DFT results

Within PET-OMat-S (machine-learned potential), Ni5 Te8 (C2/m) is found to have a cell volume of 559.4 Å³ and a number of atoms in the cell of 26.